SrN (C2/m), at 300 K
functional: r2SCAN
50% quantile of the κL-weighted phonon frequency distribution for a 100 nm grain size: 68 cm⁻¹
90% quantile of the κL-weighted phonon frequency distribution for a 100 nm grain size: 144 cm⁻¹

cubic IrPt3Si8 (No. 221)
functional: r²SCAN+rVV10
DOS within ~0.4 eV of EF: 0.132 states/eV per atom

hexagonal Mg2RuGa (10-10) surface (No. 194), 14.9 Å slab
functional: HSE06
electron work function: 3.58 eV

tetragonal Ca5Zn2Sb (No. 140), Sb-121 Moessbauer spectrometry
functional: r2SCAN
Sb isomer shift δ (vs. InSb): 1.15 mm/s
e²qQ for Sb: -1.72 mm/s
main component Vzz of the EFG tensor at Sb: 3.92 ×10²¹ V/m²
ηQ(Sb): 0.00

rhombohedral TlInSe2 (No. 160), temperature: 300, bands: hse06, carriers: electrons, doping: 19
functional: perturbation theory (r²SCAN)
ε∞ (AMSET input): 10.8

La0.56Al0.44O0.913N0.391 glass
functional: r²SCAN+rVV10
remark: a learned potential made the glass; this method failed its lab check; its conductivities tend to be low
Allen-Feldman thermal conductivity at 100 K: 0.383 W m-1 K-1
Allen-Feldman thermal conductivity at 150 K: 0.527 W m-1 K-1
Allen-Feldman thermal conductivity at 200 K: 0.629 W m-1 K-1
Allen-Feldman thermal conductivity at 250 K: 0.701 W m-1 K-1
Allen-Feldman thermal conductivity at 400 K: 0.812 W m-1 K-1
Allen-Feldman thermal conductivity at 500 K: 0.845 W m-1 K-1

tetragonal MoCr2Ni9 (No. 123)
functional: r²SCAN with spin–orbit coupling
μ_orb of Mo (spins ∥ a): -0.013 μ_B

monoclinic Pd4AuSn (No. 12), ε_[001] = -0.75%, uniaxial
functional: SevenNet-0 (machine-learned potential)
lowest optical-branch frequency at the BZ center (negative for an imaginary mode): 65.77 cm⁻¹

α-B2O3 (No. 152), electrons in the conduction band
functional: HSE06 with spin–orbit coupling
absolute Seebeck coefficient S(T = 600 K) at doping level N = 1e+18 cm⁻³: -733 μV K⁻¹
absolute Seebeck coefficient S(T = 600 K) at doping level N = 1e+19 cm⁻³: -535 μV K⁻¹
absolute Seebeck coefficient S(T = 600 K) at doping level N = 1e+20 cm⁻³: -338 μV K⁻¹
absolute Seebeck coefficient S(T = 600 K) at doping level N = 1e+21 cm⁻³: -156 μV K⁻¹

rhombohedral Mg6SeTe5 (No. 146), biaxially strained by +1% in the (10-10) plane
functional: PET-OMat-S (machine-learned potential)
lowest optical-branch frequency at the BZ center (negative for an imaginary mode): 42.26 cm⁻¹

CaGaSn (P63/mmc)
functional: r²SCAN with spin–orbit coupling
remark: The undoped crystal's own electrons and holes change the coefficient by 10 μV/K or more up to 10²⁰ per cm³ at 300 K, up to 10²⁰ at 600 K and up to 10²¹ at 900 K, and the second set's often at heavier doping and lower temperature too. Those values, of which some even have their sign reversed, hang on the overlap, and on giving electrons and holes the same relaxation time. r2SCAN can close a real gap. HSE06 gives these bands no gap
intrinsic electrical conductivity in the a direction divided by the relaxation time at 300 K: 50 ×10¹⁸ per Ω m s
intrinsic electrical conductivity in the a direction divided by the relaxation time at 600 K: 53 ×10¹⁸ per Ω m s
intrinsic electrical conductivity in the a direction divided by the relaxation time at 900 K: 56 ×10¹⁸ per Ω m s
intrinsic c-axis conductivity normalised by the relaxation time τ at 900 K: 75 ×10¹⁸ per Ω m s

tetragonal TcIn (No. 139)
functional: r²SCAN+rVV10
formation enthalpy: -0.07 eV atom⁻¹